Crystal  Symmetry  Functional  Chroma C*  Lightness L*  Redness a*  Yellowness b*  Least plasma energy over polarisations [eV]  Ratio of the second-greatest to the greatest of the three principal plasma energies
Al2WCl2  I4/mmm  r²SCAN  3  63  -1  -2  0.14  0.78